First-principles data

hexagonal Pt-Pd compound PtPd5 [#187]
functional: r²SCAN-L
electronic density of states near the Fermi level (within about 0.2 eV): 2.349 states/eV per atom

monoclinic holmium bismuth iodide (HoBiI6) [#5]
functional: r²SCAN+rVV10
in-plane electron effective mass: 1.9 m₀
electron DOS mass mde: 2.5 m₀
effective density of states at the conduction band edge at room temperature: 9.9e+19 per cm³
gap to the next-higher conduction band: 0.16 eV
effective mass of a hole (m*h): 1.5 m₀
mh* (∥ layers): 1.5 m₀

monoclinic Al5InNP3As2 [#6]
functional: SOGGA11
remark: without LO-TO splitting
highest Γ-point phonon frequency: 538 cm^-1

orthorhombic strontium nickel oxide (Sr4Ni2O7) [#64]
functional: r²SCANh
band gap calculated with the r2SCANh hybrid functional: 1.51 eV
Eg,dir − Eg (r2SCANh): 0.16 eV

hexagonal Ti2SiN [#194]
functional: DFT-r2SCAN
number of electrons in occupied 3d states per Ti atom: 2.8
centroid of the occupied Ti 3d PDOS (EF = 0): -3.00 eV
number of electrons in occupied 3p states per Si atom: 2.9
centroid of the occupied Si 3p PDOS (EF = 0): -3.87 eV
number of electrons in occupied 2p states per N atom: 4.1
centroid of the occupied N 2p PDOS (EF = 0): -5.72 eV

Na2GaI3 [Immm]
functional: PBEsol0
calculated VBM–CBM gap: 3.86 eV

triclinic C7H9N2NaO6 [#2]
functional: r²SCAN+rVV10
elastic shear modulus: 10.6 GPa
modulus of elasticity in tension: 27.8 GPa
Poisson's coefficient ν: 0.31
mass per unit volume: 1.75 g/cm^3
B: 22.3 GPa
Ranganathan–Ostoja-Starzewski anisotropy index: 1.8

film of PtGe on SiGe (110)
functional: DFT-r2SCAN
interface energy E_int: 0.379 J/m2

rhombohedral ZnGeAsP [#160], at 600 K
functional: DFT-r2SCAN
remark: metallic, and in good metals electrons carry most of the heat; the lattice part leaves out scattering by electrons, so may be too high
intragrain lattice thermal conductivity along a for a grain size of 100 nm: 6.7 W/m-K
κL ∥ b (within one 100 nm grain): 6.7 W/m-K
intragranular κ_lat along the c axis (grain size 100 nm): 3.3 W/m-K

CdSn2Se3 [P-3m1]
functional: DFT-PBEsol
volume: 24.9 Å^3/atom

half-Heusler ThPtSn
functional: r²SCAN+SOC
remark: The undoped crystal's own electrons and holes change the coefficient by 10 μV/K or more up to 10¹⁸ per cm³ at 600 K and up to 10¹⁹ at 900 K, and the second set's often at heavier doping and lower temperature too. Those values hang on the gap, and on giving electrons and holes the same relaxation time. HSE06 gives these bands a gap of 0.95 eV
600 K intrinsic carrier concentration: 1.6e+17 per cm³
900 K intrinsic carrier concentration: 3.7e+18 per cm³

tetragonal KSrCa3Co8GaGe7 [#129]
functional: r²SCAN+rVV10
exfoliation energy: 37.9 meV/Å^2
non-dispersion part of the exfoliation energy: 29.3 meV/Å^2

monoclinic strontium tungsten oxide (Sr2WO5) [#15], (11-2) facet, terminated by O over 2 O, 2 O and 2 Sr
functional: DFT-r2SCAN
outward displacement of the outermost O atoms relative to the slab centre: -0.05 angstrom

tetragonal SrBiCoTiO6 [#99], (112) facet
functional: DFT-r2SCAN
remark: may be polar
specific surface energy: 0.99 J/m2

triclinic C4H5N3S [#2]
functional: r²SCAN+rVV10
effective mass of electrons: 2.10 m₀

tetragonal Nb-Mo compound NbMo7 [#123]
functional: DFT-r2SCAN
mass per unit volume: 9.991 g/cm^3
mean nearest-neighbour (NN) spacing: 2.738 angstrom
a-axis lattice constant: 4.477 angstrom
cell parameter along the c axis: 6.340 angstrom
Nb-site bond length averaged over the 8 nearest neighbours: 2.752 angstrom

montroydite (HgO) [Pnma], +1% biaxial strain in the (001) plane
functional: HSE06+D3
longest Hg bond length in the first coordination shell: 2.031 angstrom
out-of-plane strain ε⊥ for the (001) orientation: -0.948 %

Zr3B2N2 [R-3m]
functional: DFT-r2SCAN
volume: 11.3 Å^3/atom

orthorhombic Ca-Ru-In compound CaRuIn [#62]
functional: DFT-r2SCAN
volume: 21.9 Å^3/atom

AgGaSe2 (103)/AgInS2 (103) stack, fit 4
functional: r²SCAN+rVV10
remark: not checked against measurements
VBM of AgGaSe2 relative to AgInS2: 0.26 eV
CBM of AgGaSe2 relative to AgInS2: 0.29 eV

NaCl3 [Pnma]
functional: DFT-r2SCAN
main component Vzz of the EFG tensor at Na: 0.52 ×10²¹ V/m²
sodium electric field gradient (EFG) asymmetry parameter: 0.69
size of the Na NMR quadrupolar coupling CQ: 1.30 MHz
Na NQR frequency ν_NQR (highest line): 0.699 MHz

rhombohedral scandium hafnium arsenide (Sc5Hf3As8) [#166]
functional: DFT-PBEsol
electronic density of states near the Fermi level (within about 0.4 eV): 0.332 states/eV per atom

cubic Ca-Pt-Cd compound Ca3Pt4Cd8 [#225]
functional: DFT-r2SCAN
N(EF) including spin-orbit coupling: 0.46 per eV per atom

tetragonal Sc-Pt-Ga compound ScPt2Ga [#139]
functional: DFT-r2SCAN
resistivity–mean free path product along the worst axis: 53.4 ×10⁻¹⁶ Ω m²